DFT results

monoclinic BaSiP2 in C2/c, no. 15 / r2SCAN+rVV10 / RMS atomic displacement (P, a axis, 298 K) 0.105 Å / rms displacement of P along the b axis at 298 K 0.105 Å / rms thermal displacement of P atoms parallel to c at 298 K 0.093 Å
Sm3AgSiS7 in P63 / r2SCAN meta-GGA / rms thermal displacement of Ag atoms parallel to c at 298 K 0.123 Å / root-mean-square displacement of silver perpendicular to the c axis at 298 K 0.095 Å / rms thermal displacement of Sm atoms parallel to c at 298 K 0.085 Å / root-mean-square displacement of samarium perpendicular to the c axis at 298 K 0.086 Å / rms thermal displacement of Si atoms parallel to c at 298 K 0.073 Å / root-mean-square displacement of silicon perpendicular to the c axis at 298 K 0.084 Å
Aurivillius-phase Nb2Bi2PbO9 in Cmc21, no. 36 / r2SCAN meta-GGA / RMS atomic displacement (Nb, a axis, 298 K) 0.081 Å / rms displacement of Nb along the b axis at 298 K 0.063 Å / rms thermal displacement of Nb atoms parallel to c at 298 K 0.063 Å / RMS atomic displacement (O, a axis, 298 K) 0.102 Å / rms displacement of O along the b axis at 298 K 0.101 Å / rms thermal displacement of O atoms parallel to c at 298 K 0.095 Å
rhombohedral Eu2BN2Br in R-3m, no. 166 / r2SCAN meta-GGA / rms thermal displacement of Br atoms parallel to c at 298 K 0.109 Å / root-mean-square displacement of bromine perpendicular to the c axis at 298 K 0.124 Å
BaZn(SeO4)2 in R-3 / r2SCAN meta-GGA / rms thermal displacement of Ba atoms parallel to c at 298 K 0.121 Å / root-mean-square displacement of barium perpendicular to the c axis at 298 K 0.101 Å / rms thermal displacement of Zn atoms parallel to c at 298 K 0.100 Å / root-mean-square displacement of zinc perpendicular to the c axis at 298 K 0.091 Å / rms thermal displacement of Se atoms parallel to c at 298 K 0.092 Å / root-mean-square displacement of selenium perpendicular to the c axis at 298 K 0.078 Å
Ca2ZrMoO6 in P21/c / r2SCAN+U / RMS atomic displacement (Ca, a axis, 298 K) 0.082 Å / rms displacement of Ca along the b axis at 298 K 0.078 Å / rms thermal displacement of Ca atoms parallel to c at 298 K 0.089 Å / RMS atomic displacement (Zr, a axis, 298 K) 0.060 Å / rms displacement of Zr along the b axis at 298 K 0.056 Å / rms thermal displacement of Zr atoms parallel to c at 298 K 0.060 Å
W3Mo in P4/mmm / r2SCAN meta-GGA / rms thermal displacement of W atoms parallel to c at 298 K 0.046 Å / root-mean-square displacement of tungsten perpendicular to the c axis at 298 K 0.046 Å / rms thermal displacement of Mo atoms parallel to c at 298 K 0.047 Å / root-mean-square displacement of molybdenum perpendicular to the c axis at 298 K 0.047 Å
tetragonal AlCo8 in I4/mmm, no. 139 / r2SCAN meta-GGA / rms thermal displacement of Co atoms parallel to c at 298 K 0.066 Å / root-mean-square displacement of cobalt perpendicular to the c axis at 298 K 0.067 Å / rms thermal displacement of Al atoms parallel to c at 298 K 0.071 Å / root-mean-square displacement of aluminum perpendicular to the c axis at 298 K 0.072 Å